Simulation summary

crystal  space group  functional  upper edge divided by lower edge of the lowest-frequency gap in the phonon spectrum computed with a machine-learning force field (1 without a gap)  ZPE (MLIP) [meV/atom]  vibrational entropy at 298 K from a machine-learning potential [J/(mol K)]  expt.
ZnO3H4  R3, no. 146  a learned potential, harmonic, on a structure that the potential relaxed and DFT didn't  1.05  192.1  120.0  -
Zn3NiTe5  P3, no. 143  PET-OMat, harmonic, on a structure that the potential relaxed and DFT didn't  1.04  22.0  385.2  -
Sr2Al2O5  Cc  PET-MAD, harmonic, on a structure that the potential relaxed and DFT didn't  1.3  70.2  182.7  -
monoclinic WO3  P2_1/c, no. 14  a learned potential, harmonic, on a structure that the potential relaxed and DFT didn't  1.29  76.6  74.8  standard entropy = 75.912 J/(mol K) (single crystal, 298.15 K, low-temperature calorimetry)